Simulation summary

HfZr3Ir4Sb4 (#215) was studied in DFT-r2SCAN, where its conventional cell volume equals 252.7 Å³ and its number of formula units Z equals 1.